Computed values

Within r²SCAN+rVV10, monolayer PtTe2 on Tl(0001) is found to have an unrelaxed work of separation W_sep of 0.579 J/m², a vertical distance between the monolayer and the surface of 3.02 Å, a contact work function of 3.63 eV and a ΔE_vac on adding the sheet of 0.773 eV.
Within r2SCAN, B2BaLaPt8 (P6/mmm, No. 191) is found to have an imaginary part of the interband dielectric function at 0.5 eV of 50, an imaginary part of the interband dielectric function at 0.75 eV of 39, an imaginary part of the interband dielectric function at 1 eV of 37, an imaginary part of the interband dielectric function at 1.25 eV of 35, an imaginary part of the interband dielectric function at 1.5 eV of 24 and an imaginary part of the interband dielectric function at 2 eV of 21.
Within HSE06, InNSZn (Pca2_1, No. 29) (carriers: electrons) is found to have a smallest vertical energy difference, up to 5 eV, between the electron band and the next band near the conduction band edge in HSE06 of 2.26 eV.
P6_3/mmc Ru(0001)/Pnma GdGaO3(110) was studied in r²SCAN+rVV10 with HSE06 band edges (remark: this method failed a lab check: a barrier's change between two metals on one substrate; 4f levels left out), where its n-type SBH equals 2.84 eV and its p-type SBH equals 2.98 eV.
Within r2SCAN, Pr2AlNiO6 (R-3) is found to have an enthalpy of formation of -3.03 eV atom⁻¹.
Within r2SCAN, Cu8Ni4Y (I4/mmm, No. 139) is found to have an unscreened free-carrier plasma energy ħω_p of 3.96 eV, a −Re(ε)/Im(ε) at a wavelength of 633 nm of 0.24, a total solar absorptance of an opaque surface of 35 %, a visible light transmission (VLT) through a 10 nm film of 24 %, a width of the energy range where the principal components of Re ε differ in sign of 0.00 eV and an average interband ε₂ between 800 and 2500 nm of 46.
A N_Te center in Cu2HgS3SiTe (Cm, No. 8) (in the growth that favours it most) was studied in r²SCAN with HSE06 band edges, where its formation energy at the VBM for charge state 0 equals 3.45 eV and its formation energy at the VBM for charge state -1 equals 3.50 eV.
CoGa2MnRh2Ti2 (001) (P-4m2, No. 115) (terminated by MnRh over TiGa and, on the other side, terminated by TiGa over CoRh) was studied in r2SCAN, where its avg. surface energy γ_s equals 1.98 J/m² and its mean tensile surface stress averaged over in-plane directions equals 3.9 N/m.